| Formula | Space group | Theory | Volume per atom [Å³ per atom] |
|---|---|---|---|
| AuPd2Pt | P4/mmm | EAM (force field) | 15.3 |